Calculated properties

Compound, Symmetry, System, Functional, Remark, Result
vanadium zinc boride V2ZnB2, No. 65, -, r2SCAN meta-GGA, -, energy of formation -0.55 eV/atom
2H-Ag (11-20) surface, -, 5.9 Å thick layer, WC, doubtful, density of states within about 0.2 eV of the Fermi level 0.440 states/eV per atom
BeAlSiO4F, No. 9, -, r2SCAN meta-GGA, -, net moment 0.00 μB/atom
cesium rubidium cobalt fluoride CsRb2CoF5, No. 127, -, PBE+U, -, largest spin moment on one atom 2.730 μB